Computed values

crystal & symmetry & case & theory & remark & result \\
\hline
cubic NdMg2(110) on a hexagonal Li3P(10-11) substrate & - & - & r2SCAN+rVV10 & this method failed a lab check: work of separation & work of separation 1.27 J m⁻² \\
CaMn2As2 & #139 & - & r2SCAN with spin–orbit coupling & - & magnetocrystalline anisotropy constant 0.51 MJ/m³; magnetic anisotropy energy (MAE) 0.16 meV per magnetic atom \\
Ni4Rh3Cu & #139 & - & r2SCAN with spin–orbit coupling & - & spin magnetisation 0.76 T \\
YMgSi3 & #63 & - & DFT (r2SCAN) & - & ρλ along the worst axis 18.4 ×10⁻¹⁶ Ω m² \\
PdPt & #59 & - & DFT (r2SCAN) & - & Fermi-level density of states 1.34 per eV per atom \\
K4BeP2 & #166 & substitutional Ba impurity at the K site (Ba_K), 6c site at fractional coordinates (0, 0, 0.21), growth optimized for forming this defect & r2SCAN+rVV10 with HSE06 band edges & further charges may be stable & defect formation energy of the +1 charge state for E_F at the valence band edge -1.06 eV; defect formation energy of the 0 charge state for E_F at the valence band edge 0.75 eV \\
Sr2CaTe3 & #164 & hole carriers & r2SCAN with spin–orbit coupling & - & absolute Seebeck coefficient S(T = 300 K) at doping level N = 1e+18 cm⁻³ 458 μV/K; absolute Seebeck coefficient S(T = 300 K) at doping level N = 1e+19 cm⁻³ 264 μV/K; absolute Seebeck coefficient S(T = 300 K) at doping level N = 1e+20 cm⁻³ 101 μV/K \\
amorphous Si74C26 (2.414 g/cm3) & - & - & r2SCAN+rVV10 & a learned potential made the glass & harmonic c_V at 100 K 0.240 J/(g K); harmonic c_V at 150 K 0.417 J/(g K); harmonic c_V at 200 K 0.560 J/(g K); harmonic c_V at 250 K 0.668 J/(g K); harmonic c_V at 300 K 0.748 J/(g K); harmonic c_V at 400 K 0.851 J/(g K) \\
CsRbV2Br8 & #148 & - & r2SCAN+U+rVV10 & - & effective hole mass parallel to the ab plane 9.0 m_e; c-axis hole effective mass 6.9 m_e \\
Pm-3m TbHg(110) on F-43m YNiBi(110) & - & - & r2SCAN+rVV10 & this method failed a lab check: work of separation & work of separation 1.97 J m⁻² \\
BaPuO2N & #123 & - & DFT (r2SCAN) & - & effective density of states in the valence band at 300 K 6.5e+19 cm⁻³; ΔE to next VB (same spin) 0.17 eV; depth of the opposite-spin valence-band top below the VBM 0.07 eV \\
ZrMnSi & Pnma & neutral Zr vacancy, Zr-rich & DFT (r2SCAN) & - & defect formation energy without geometry optimisation 4.39 eV; ΔM_tot 0.8 μB \\
Ca3Ni4Si4N3 & #139 & - & DFT (r2SCAN) & - & Fermi-level density of states 0.26 per eV per atom \\
La3Cu4As4O2 & #139 & - & DFT (r2SCAN) & - & formation energy -1.51 eV atom⁻¹ \\
Cd2BeO3 & #36 & substitutional In impurity at the Cd site (In_Cd) & r2SCAN with HSE06 band edges & further charges may be stable & trap level E_t − E_v (1+/0) 2.12 eV; trap depth E_c − E_t (1+/0) 0.03 eV \\
amorphous Ge40Sb11S49 & - & - & r2SCAN+D3 & a learned potential made the glass & energy of formation (E_form) -0.160 eV atom⁻¹ \\
Na2AlH5 & #123 & - & EV93 & - & optical absorption threshold at 10 per micron 5.465 eV; R at 589 nm 6.923 %; n at 589 nm 1.714; extinction coefficient at 589 nm 0.000; n at 193 nm 2.456; extinction coefficient at 193 nm 0.665 \\
amorphous 71.5SiO2·24.9ZrO2·3.6B2O3 & - & - & r2SCAN+rVV10 & a learned potential made the glass; the cells have voids & glass-limit thermal conductivity at 300 K from Cahill's formula 0.92 W m-1 K-1; Cahill-Pohl minimum thermal conductivity at high temperature 1.0 W m-1 K-1; P-wave velocity V_P 5.01 km s⁻¹; transverse acoustic velocity 3.01 km s⁻¹ \\
In2GeSe4 & #12 & - & r2SCAN+rVV10 & - & shear modulus 24 GPa; E 64 GPa \\
cubic Pt(111) on a hexagonal AlTi4N3(0001) substrate & - & - & r2SCAN+rVV10 & - & work of separation 6.49 J m⁻²; shortest nearest-neighbor distance across the interface 2.40 Å; ΔΦ (film relative to the substrate) 0.871 eV \\
Ca2SiSe4 & #62 & Se vacancy defect (Vac_Se), 8d site (0.17, 0.54, 0.26) & r2SCAN+rVV10 with HSE06 band edges & further charges may be stable & emission bandwidth at 300 K for electron capture by a center of charge +1 0.55 eV \\
Na2CdCl4 & #12 & - & MACE-MPA-0 (machine-learned potential) & - & average volume per atom 25.0 Å3/atom \\
NiB & Cmcm & at 300 K & DFT (r2SCAN) & - & median phonon mean free path for heat conduction 38 nm; median velocity of the phonons responsible for heat conduction 3.5 km s⁻¹; τ_median of heat-conducting phonons 10 ps \\
Ti2TaNbC4 & #139 & - & r2SCAN+SOC & - & density of states within about 0.4 eV of the Fermi energy 0.284 states/eV per atom \\